C₉H₁₂O₃ (space group P1̄) was studied in r²SCAN+rVV10, where its density of states effective mass for electrons equals 5.5 m_0, its conduction-band effective DOS at 300 K equals 3.3e+20 cm^-3, its ΔE to next CB equals 0.22 eV, its mh* equals 5.7 m_0, its density-of-states mass md* for holes equals 7.2 m_0 and its valence-band effective DOS at 300 K equals 4.8e+20 cm^-3.
Ni₂TiP₂ (space group P3̄m1) was studied in r²SCAN, where its average imaginary part of the interband relative permittivity (800–2500 nm) equals 20.
Zr4FeRh3 (space group P4/mmm) was studied in r²SCAN, where its Zr 4d partial density of states at the Fermi level per eV per Zr atom equals 0.61, its Fe 3d partial density of states at the Fermi level per eV per Fe atom equals 0.44 and its Rh 4d partial density of states at the Fermi level per eV per Rh atom equals 0.53.
Ti6AlSb2 (space group P-62m) was studied in r²SCAN+SOC, where its average volume per atom equals 18.3 Å³/atom.